1. cubic Mg$_{2}$Ni$_{6}$B [Fm$\bar{3}$m]: DFT (r2SCAN) theoretical bandgap energy 0.00 eV
2. Ca2PuRuO6 [P21/c]: r2SCAN+U E_above_hull 69 meV per atom, crystal density 6.69 g/cc